{"formula": "Sr2Ru4SiGe3", "sg": "Amm2", "xc": "DFT-PBEsol", "remark": "doubtful: it relaxed to a cell whose proportions differ from the given one's by over 8%", "cell volume per atom [Å3/atom]": 18.5}
{"formula": "Sr2In2O5", "sg": "C2/m", "case": "(010) surface, ending in Sr2In2O5 over Sr2In2O5, from the bulk band edges", "xc": "DFT (r2SCAN)", "surface ionization potential (IP) [eV]": 4.59}
{"formula": "Ca4CoHf5Ti5TaO28", "sg": "No. 1", "xc": "r²SCAN+rVV10", "E_form [eV per atom]": -3.46}
{"formula": "Mg2ZnSb2", "sg": "No. 156", "xc": "hybrid DFT (HSE06)", "computed min. direct gap [eV]": 1.27}